Formula  Symmetry  System  Functional  Remark  Result
orthorhombic MoNb₃CrN₅  Imm2  -  PBEsol+DMFT  -  largest local d moment surviving at long times in the paramagnet 2.651 Bohr magnetons; largest equal-time local magnetic moment of any d shell 2.916 Bohr magnetons
pyrite-type GeN2  Pa-3  P substituting for N, 1 in 16  r²SCAN  -  cell length a 4.779 angstrom; average distance from the dopant site to its nearest neighbor 1.639 angstrom; change in cell volume per atom 6.286 %
rhombohedral Sc₄BSe₃  R3̄m  spin-orbit: if heavy  r²SCAN with the coupling to phonons  -  Sommerfeld constant from r2SCAN with any spin-orbit coupling correction included 7.50 mJ/(mol K²)
trigonal Ga₃PSb₂  P3m1  under +3% shear between [0001] and [112̄0]  GGA-PBEsol  -  DOS near E_F (about ±0.2 eV) 0.051 states/eV per atom; E(ε) − E(0) 2.250 meV per atom; τ_shear 0.936 GPa
Ga2TeSe  P63mc  +0.8% biaxial strain in the (0001) plane  PET-OMat-S+D3(BJ) (machine-learned potential)  -  E(ε) − E(0) 0.973 meV per atom; ⟨σ_∥⟩ (tension positive) 0.710 GPa
VRh3  Pm-3m  +1.2% uniaxial strain along [001]  HSE  -  computed band gap E_g 0.00 eV
rhombohedral Fe₁₂Ge₃As₂  R32  -  r²SCAN  -  density of states at the Fermi level 0.61 per eV per atom
triclinic KHgFe₂I₈  P1̄  -  r²SCAN+U+rVV10  -  density of states at the Fermi level 0.34 per eV per atom
cubic Rb₂GaAlF₆  Fm3̄m  -  r²SCAN+rVV10  -  bulk modulus B 50 GPa
orthorhombic ZnBe₂S₃  Fdd2  S(2p3/2) photoemission peak  HSE  -  binding energy below the valence band edge 160.38 eV
cubic BaPdTe  F4̄3m  -  r²SCAN  doubtful  softest optical mode frequency at q = 0 (negative if unstable) 24.22 cm-1
rhombohedral indium gallium zinc oxide (ZnInGaO₄)  R3m  Zn-site Co (Co_Zn)  DD-RSH-CAM  further charges may be stable  ZPL for capture of a valence-band hole (initial charge state 0) 2.44 eV; reorganization energy for hole capture by the q = 0 defect 1.22 eV; ⟨ħω⟩ (h⁺ capture, initial q = 0) 68 meV; lower bound on the electron–phonon coupling strength (Huang–Rhys S) for hole capture at defect charge 0 18.1; classical activation energy for non-radiative capture of a hole by the defect with charge 0 0.30 eV; PL band maximum ħω_max for radiative capture of a VBM hole in charge state 0 1.21 eV